Simulation summary

## Ti3Ni2Pt2Bi4 (C2, #5)
r²SCAN results
volume of the unit cell (22 atoms): 467.6 Å³

## Ta2CoNi5Al4 (I4/mmm, #139)
GGA-PBEsol results
unit-cell volume (Z = 2): 295.7 Å³

## CuScTe2 (P2/m, #10)
r2SCAN+rVV10 results
cell volume V: 201.9 Å³
number of formula units Z: 2

## NbMn12 (I-4m2, #119)
r²SCAN results
cell volume V: 381.2 Å³
number of formula units Z: 2
volume per atom: 14.66 Å³

## CuAlTi2O6 (R3)
r²SCAN results
unit cell volume (hexagonal axes): 293.3 Å³
number of atoms in the cell: 30

## Ca3Mn2O7 (I4/mmm, #139)
GGA-PBEsol results
remark: not the ground state
volume of the conventional unit cell (24 atoms): 261.7 Å³
volume per atom: 10.90 Å³

## AuIn2 (P21/m, #11)
r²SCAN results
unit-cell volume: 269.8 Å³
number of formula units Z: 4
volume per atom: 22.48 Å³

## PtZn7Ag (Fmm2, #42)
HISS results
conventional cell volume: 529.6 Å³
number of formula units Z: 4
volume per atom: 14.71 Å³

## CaZnSi (P-6m2, #187)
r²SCAN results
unit cell volume (Z = 1): 64.22 Å³

## rhodium
CHGNet 0.3.0 (machine-learned potential) results
unit-cell volume: 56.93 Å³
number of atoms in the cell: 4
volume per atom: 14.23 Å³

## RbNa2BO3 (Pmmn)
GGA-PBE results
conventional cell volume: 200.3 Å³
number of formula units Z: 2

## Ta4MoWO12 (C2/m, #12)
r²SCAN results
cell volume V: 418.0 Å³
number of formula units Z: 2
volume per atom: 11.61 Å³

## FeSi3 (Pbam)
r²SCAN results
unit cell volume: 212.5 Å³
number of formula units Z: 4

## GaSiSe3 (C2/m, #12)
r2SCAN+rVV10 results
unit-cell volume: 489.0 Å³
number of atoms in the cell: 20

## SrMn(PO4)2 (C2/m, #12)
r2SCAN+U results
volume of the conventional unit cell: 293.8 Å³
number of atoms in the cell: 24

## PbSnSeTe (P4/mmm, #123)
GGA-PBEsol results
unit cell volume (Z = 1): 120.4 Å³
volume per atom: 30.09 Å³